{"compound": "La3Pt3Si7", "space_group": "Amm2", "method": "r²SCAN", "⟨ε2^inter⟩ (800–2500 nm)": 35}
{"compound": "RuCaGe₂", "space_group": "P2₁/m", "method": "r²SCAN", "atomic volume [Å^3/atom]": 19.8}